Calculated properties

N12 predicts that CsNaGe2F6 (Pm, monoclinic) has a unit cell volume of 239.6 Å³, a number of atoms in the cell of 10 and a volume per atom of 23.96 Å³.